First-principles data

Calculations on a Co atom occupying a Zn lattice site ($\mathrm{Co_{Zn}}$) in ordered Cd$_{0.25}$Zn$_{0.75}$Te (P$\bar{4}$3m, cubic) with HSE06 yield an ε(-/0) − E$_{v}$ of 1.58 eV and an E$_{c}$ − ε(-/0) of 0.46 eV.

Calculations on an Al atom occupying a Zn lattice site ($\mathrm{Al_{Zn}}$) in ZnGa$_{3}$ON$_{3}$ (P1, triclinic) (Wyckoff position 1a (0.49, 0.5, 0.5)) with HSE06 (remark: further charges may be stable) yield an ε(0/+) − E$_{v}$ of 2.58 eV and an E$_{c}$ − ε(0/+) of 0.03 eV.

With HSE06, we obtain for interstitial Cu in amorphous ZrSiO4 (mean over sites) (remark: this method failed its lab check; a learned potential made the glass) an ε(+/2+) − E$_{v}$ of 1.90 eV, an E$_{c}$ − ε(+/2+) of 3.67 eV, an ε(0/+) − E$_{v}$ of 4.85 eV, an E$_{c}$ − ε(0/+) of 0.72 eV, an ε(-/0) − E$_{v}$ of 4.58 eV and an E$_{c}$ − ε(-/0) of 0.98 eV.

Calculations on a Sr atom occupying a Si lattice site ($\mathrm{Sr_{Si}}$) in α-trisilicon tetranitride (6c site (0.08, 0.51, 0)) with DD-RSH-CAM yield an ε(3+/4+) − E$_{v}$ of 0.69 eV, an E$_{c}$ − ε(3+/4+) of 6.60 eV, an ε(0/+) − E$_{v}$ of 1.35 eV, an E$_{c}$ − ε(0/+) of 5.95 eV, an ε(-/0) − E$_{v}$ of 3.40 eV and an E$_{c}$ − ε(-/0) of 3.90 eV.